Calculated properties

With r2SCAN, we obtain for CsPdF<sub>3</sub> (Pm-3m) a one-dimensional rms displacement of Cs atoms at 298 K of 0.107 Å, a one-dimensional rms displacement of Pd atoms at 298 K of 0.075 Å and a one-dimensional rms displacement of F atoms at 298 K of 0.114 Å.
Calculations on Hf<sub>6</sub>O (R-3) with r2SCAN yield a one-dimensional rms displacement of Hf atoms at 298 K of 0.064 Å and a one-dimensional rms displacement of O atoms at 298 K of 0.070 Å.